Calculated properties

Ca3Be2Al7 (space group R-3m) by PBEsol => unit-cell volume (hexagonal axes) 664.2 Å³, number of formula units Z 3
GaAgCs2F6 (space group Fm-3m, cubic) by PBEsol => unit-cell volume 671.4 Å³, number of atoms in the cell 40
hexagonal Li3P by PBEsol (remark: doubtful) => unit-cell volume 114.7 Å³, number of atoms in the cell 8
Au2PdPbO4 (space group I-4m2) by PBEsol => unit-cell volume (Z = 2) 221.8 Å³
Al7N3Sb4 (space group R3, rhombohedral) by HSE06 => unit-cell volume (hexagonal axes) 778.2 Å³, number of atoms in the cell 42, volume per atom 18.53 Å³
Pt by PET-MAD-S 1.6 (machine-learned potential) => unit-cell volume (4 atoms) 61.66 Å³
Zr2CaSrO6 (space group Pmn2_1, orthorhombic) by SevenNet-0 (machine-learned potential) => unit-cell volume 276.9 Å³, number of formula units Z 2
Ti5N6 (space group Cmcm, orthorhombic) by r²SCAN => unit-cell volume (44 atoms) 427.7 Å³
RbCuO (space group I4/mmm) by r²SCAN => unit-cell volume (Z = 8) 525.0 Å³
WNbSrO6 (space group Pnma, orthorhombic) by r²SCAN => unit-cell volume 965.5 Å³, number of formula units Z 8
Ga2In3AsSb4 (space group Imm2, orthorhombic) by PBEsol => unit-cell volume 617.4 Å³, number of atoms in the cell 20
MoS3 (space group Imma, orthorhombic) by r2SCAN+SOC => unit-cell volume 308.6 Å³, number of formula units Z 4
Co2ClF3 (space group P-1, triclinic) by r2SCAN+U+rVV10 => unit-cell volume (48 atoms) 675.4 Å³
Pb4At5I3 (space group Cm, monoclinic) by BEEF-vdW => unit-cell volume 1203 Å³, number of atoms in the cell 24
Bi2SbAu3F18 (space group Immm, orthorhombic) by PET-MAD-S 1.6 (machine-learned potential) => unit-cell volume 1015 Å³, number of formula units Z 2, volume per atom 21.14 Å³
KHBr2 (space group R-3m, rhombohedral) by TPSSh => unit-cell volume (hexagonal axes) 462.7 Å³, number of atoms in the cell 12, volume per atom 38.56 Å³